DFT results

orthorhombic CaPd2Ge (#63) by r²SCAN → C_abs/V of a small sphere in water (400–700 nm) 26 μm²/μm³, C_abs/V of a small sphere in water (700–1350 nm) 5.7 μm²/μm³
Ba2Zn3Al2 (C2/m) by r²SCAN → C_abs/V of a small sphere in water (400–700 nm) 19 μm²/μm³, C_abs/V of a small sphere in water (700–1350 nm) 5.6 μm²/μm³
tetragonal Sc2HfIr5B2 (#127) by r²SCAN → C_abs/V of a small sphere in water (400–700 nm) 11 μm²/μm³, C_abs/V of a small sphere in water (700–1350 nm) 3.7 μm²/μm³
SrCa5Zn6 (Cmmm) by r²SCAN → C_abs/V of a small sphere in water (400–700 nm) 33 μm²/μm³, C_abs/V of a small sphere in water (700–1350 nm) 7.4 μm²/μm³
Ag12Au3In (P4/mmm) by r²SCAN → C_abs/V of a small sphere in water (400–700 nm) 39 μm²/μm³, C_abs/V of a small sphere in water (700–1350 nm) 0.98 μm²/μm³
tetragonal ZrSnSb (#129) by r²SCAN → C_abs/V of a small sphere in water (400–700 nm) 8.7 μm²/μm³, C_abs/V of a small sphere in water (700–1350 nm) 5.9 μm²/μm³
Y2Ru5B4 (Fmmm) by r²SCAN → C_abs/V of a small sphere in water (400–700 nm) 17 μm²/μm³, C_abs/V of a small sphere in water (700–1350 nm) 6.4 μm²/μm³
orthorhombic LaScSi3 (#63) by r²SCAN → C_abs/V of a small sphere in water (400–700 nm) 17 μm²/μm³, C_abs/V of a small sphere in water (700–1350 nm) 4.9 μm²/μm³